When In6GaBi2 (space group C2/m) is calculated with r²SCAN+rVV10, the volume of the unit cell is 487.8 Å³ and the number of formula units Z is 2. We ran DFT-r2SCAN on monoclinic Au1 C2 Cs1 (space group C2/m, monoclinic) and found that its volume of the conventional unit cell (8 atoms) is 238.1 Å³ and its volume per atom is 29.76 Å³. When rhombohedral Ni1 P2 Si1 (space group R3m, rhombohedral) is calculated with DFT-r2SCAN, the volume of the unit cell (hexagonal axes, Z = 3) is 200.4 Å³. We ran HSE12s+SOC on triclinic Ta1 W4 (space group P-1, triclinic) and found that its conventional cell volume is 80.91 Å³ and its number of formula units Z is 1. We ran PBE+U on monoclinic Al1 Eu2 Hg6 (space group C2/m, monoclinic) and found that its volume of the conventional unit cell is 983.9 Å³ and its number of atoms in the cell is 36. When rhombohedral C2 Ta2 Zr1 (space group R3m, rhombohedral) is calculated with DFT-r2SCAN, the volume of the unit cell (hexagonal axes) is 203.7 Å³ and the number of formula units Z is 3. When tetragonal In1 Pt2 Sc3 (space group P4/mmm, tetragonal) is calculated with DFT-PBEsol, the unit cell volume (6 atoms) is 113.1 Å³. We ran optB88-vdW on monoclinic Hf2 Se5 Te1 Zr1 (space group Cm, monoclinic) and found that its unit cell volume is 482.5 Å³ and its number of atoms in the cell is 18. We ran DFT-PBEsol on tetragonal ordered In0.5Ga0.375Al0.125N (space group P-4, tetragonal) and found that its unit cell volume (16 atoms) is 210.6 Å³ and its volume per atom is 13.16 Å³. We ran DFT-PBE on orthorhombic C2 Cd2 Co3 Ni3 (space group Pmmm, orthorhombic) and found that its cell volume (10 atoms) is 113.4 Å³ and its volume per atom is 11.34 Å³. We ran LAK on cubic As1 La1 (space group F-43m, cubic) and found that its volume of the unit cell (Z = 4) is 325.1 Å³. When trigonal ordered GaTe0.25Se0.5S0.25 (space group P3m1, trigonal) is calculated with r²SCAN+D3(BJ), the conventional cell volume is 201.3 Å³ and the number of atoms in the cell is 8. When orthorhombic B6 Cr1 Nb4 (space group Cmmm, orthorhombic) is calculated with DFT-PBEsol, the conventional cell volume is 225.0 Å³, the number of atoms in the cell is 22 and the volume per atom is 10.23 Å³. We ran r²SCAN+rVV10 on hexagonal N1 P1 Te1 (space group P-62m, hexagonal) and found that its volume of the conventional unit cell is 201.9 Å³, its number of atoms in the cell is 9 and its volume per atom is 22.43 Å³. When CaBeSi (space group F-43m) is calculated with PET-MAD-S 1.6+D3(BJ) (machine-learned potential), the volume of the unit cell (12 atoms) is 242.7 Å³ and the volume per atom is 20.23 Å³. When rhombohedral Cu1 Nb4 Ru1 W2 (space group R-3m, rhombohedral) is calculated with SevenNet-0 (machine-learned potential), the unit cell volume (hexagonal axes, 24 atoms) is 395.6 Å³.